When the Nb 3d core level of NbAs in I41md (reference: niobium, in space group 229) is calculated with r2SCAN, the binding energy with respect to EF is 203.44 eV, the core-level ΔEb is 1.14 eV, the core-level shift in the initial-state approximation is 1.20 eV and the screening contribution to the core-level shift is -0.06 eV. We ran r2SCAN on the XPS In 3d signal of La2Ni2In in P4/mbm, No. 127 (reference: indium, in space group 139) and found that its binding energy with respect to EF is 443.30 eV, its core-level ΔEb is -0.60 eV, its core-level shift in the initial-state approximation is -0.46 eV and its screening contribution to the core-level shift is -0.14 eV. When the XPS O 1s signal of Ag2NiO2 in R-3m, No. 166 (reference: IrO2, in space group 136) is calculated with r2SCAN, the binding energy with respect to EF is 528.23 eV, the core-level ΔEb is -1.77 eV, the core-level shift in the initial-state approximation is -1.34 eV and the screening contribution to the core-level shift is -0.44 eV. We ran r2SCAN on the XPS Si 2p signal of full-Heusler Co2FeSi (reference: silicon, in space group 227) and found that its binding energy with respect to EF is 99.80 eV, its core-level ΔEb is 1.01 eV, its core-level shift in the initial-state approximation is 1.20 eV and its screening contribution to the core-level shift is -0.19 eV. We ran r2SCAN on the XPS Ge 3d signal of Pt3Ge in I4/mcm, No. 140 (reference: germanium, in space group 227) and found that its binding energy with respect to EF is 29.87 eV, its core-level ΔEb is 0.51 eV, its core-level shift in the initial-state approximation is 0.75 eV and its screening contribution to the core-level shift is -0.23 eV. When the XPS Ge 3d signal of alpha-MoGe2 (reference: germanium, in space group 227) is calculated with r2SCAN, the binding energy with respect to EF is 28.93 eV, the core-level ΔEb is -0.43 eV, the core-level shift in the initial-state approximation is -0.28 eV and the screening contribution to the core-level shift is -0.15 eV. We ran r2SCAN on the Zr 3d core level of Zr6Co7Al16 in Fm-3m (reference: zirconium, in space group 194) and found that its binding energy with respect to EF is 178.79 eV, its core-level ΔEb is -0.01 eV, its core-level shift in the initial-state approximation is -0.08 eV and its screening contribution to the core-level shift is 0.07 eV. We ran r2SCAN on the Ta 4f core level of TaZn2 in P63/mmc (reference: tantalum, in space group 229) and found that its binding energy with respect to EF is 22.19 eV, its core-level ΔEb is 0.59 eV, its core-level shift in the initial-state approximation is 0.60 eV and its screening contribution to the core-level shift is -0.01 eV. We ran HSE06 on the XPS C 1s signal of Si3C in P-4m2, No. 115 (remark: The crystal has few states at the Fermi level, so the lifted electron may raise that level in the supercell, and the energy with it. In r2SCAN such crystals' lines lay up to 0.8 eV above those with the electron taken out) and found that its binding energy with respect to EF is 283.28 eV. We ran r2SCAN on the XPS Si 2p signal of TiGeSi in C2/c, No. 15 (reference: silicon, in space group 227) and found that its binding energy with respect to EF is 98.81 eV, its core-level ΔEb is 0.02 eV, its core-level shift in the initial-state approximation is 0.47 eV and its screening contribution to the core-level shift is -0.44 eV. We ran r2SCAN on the XPS Nb 3d signal of rutile NbO2 (reference: niobium, in space group 229) and found that its binding energy with respect to EF is 204.79 eV, its core-level ΔEb is 2.49 eV, its core-level shift in the initial-state approximation is 2.82 eV and its screening contribution to the core-level shift is -0.33 eV. When the XPS Rh 3d signal of YRh2Ge2 in I4/mmm, No. 139 (reference: rhodium, in space group 225) is calculated with r2SCAN, the binding energy with respect to EF is 307.34 eV, the core-level ΔEb is 0.14 eV, the core-level shift in the initial-state approximation is -0.12 eV and the screening contribution to the core-level shift is 0.27 eV.